Simulation summary

* ordered HgSe0.5Te0.5 [R3m]: DFT-LDA volume 31.0 Å³ per atom
* Ti2VIr3Ga3 [P63/mmc]: DFT (PBE) bulk modulus 186 GPa
* Hf2ScAgO6 [P2/m], temperature: 800: PET-MAD mean linear thermal expansion from 300 K to 800 K in dynamics under a universal potential 5.7 10⁻⁶/K, largest less least expansion among the cell's axes, from 300 K to 800 K, in dynamics under a universal potential 4.4 10⁻⁶/K
* rutile TiO2 [P42/mnm]: hybrid DFT (HSE06) calculated band gap 3.38 eV; vs experiment: band gap = 3.0 eV (rutile, direct)